Calculated properties

With r2SCAN meta-GGA, we obtain for Ag5 Al2 (C2/m) an Ag 4d PDOS per atom integrated over occupied states of 9.8, a normalized first moment of the occupied Ag 4d projected density of states about EF of -5.37 eV, an Al 3p PDOS per atom integrated over occupied states of 2.6 and a normalized first moment of the occupied Al 3p projected density of states about EF of -3.67 eV.

With r2SCAN+rVV10, we obtain for Ni3 O1 Se5 (R3) (remark: doubtful: the cell and its end members may not have kept one structure) an energy relative to the composition-weighted average of NiO2 and NiSe2 in their P-3m1 forms of 85.22 meV per atom.